DFT (r2SCAN) run on Ni2PdP (Cmcm) finished: average atomic basin volume of nickel from Bader analysis = 10.2 Å^3, average atomic basin volume of palladium from Bader analysis = 15.0 Å^3, average atomic basin volume of phosphorus from Bader analysis = 11.9 Å^3